We ran DFT (r2SCAN) on CaZnSe2 (space group Pnma) and found that its mass per unit volume is 4.20 g cm⁻³ and its E_coh is 3.60 eV atom⁻¹.

We ran r2SCAN+U on LaMn3Cr4O12 (space group Im-3) and found that its mean force-constant self-term for La is 194 N/m, its mean force-constant self-term for Mn is 293 N/m, its mean force-constant self-term for Cr is 368 N/m and its mean force-constant self-term for O is 227 N/m.

When NaTl2MnCl6 (space group I4/m) is calculated with r2SCAN+U+rVV10, the magnetic moment is 0.4 Bohr magnetons per atom.

We ran r2SCAN+rVV10 on P63/mmc TaS2(0001) on P63/mmc Hf(0001) and found that its work of interfacial separation is 3.39 J/m^2, its smallest cross-interface atomic separation is 2.51 angstrom and its work function of the film minus that of the substrate is 1.49 eV.

We ran MACE-MPA-0 (machine-learned potential) on BaAu2Sn2 (space group I4/mmm) and found that its wavenumber of the lowest-lying optical phonon at the Brillouin zone centre (negative if imaginary) is 35.75 cm-1.

We ran DFT (r2SCAN) on the B2 SmCd(111) surface (top layer Cd, then Sm) and found that its workfunction is 3.7 eV.

When orthorhombic Ga2Se3 (space group Imm2) is calculated with PET-OMAD-S (machine-learned potential) (remark: without LO-TO splitting), the maximum zone-center phonon frequency (no LO-TO splitting) is 272 cm-1.

We ran r2SCAN+rVV10 on Hg3GeTe2F6 (space group C2/m) and found that its E_hull is 0.0 meV per atom, its E_coh is 3.10 eV atom⁻¹, its mass per unit volume is 7.44 g cm⁻³ and its DFT+SOC formation energy is -1.712 eV atom⁻¹.